DyBi2O4Cl (space group No. 123), at T = 600 K
functional: r2SCAN
cubic forces at classical thermal displacements percent of harmonic: 21
four phonon percent of heat carrying phonons scattering: 13
tunnelling percent of conductivity: 10

Ca2MnAs2 (space group Ibam), at 600 K
functional: r2SCAN
cubic forces at classical thermal displacements percent of harmonic: 27
four phonon percent of heat carrying phonons scattering: 13
tunnelling percent of conductivity: 14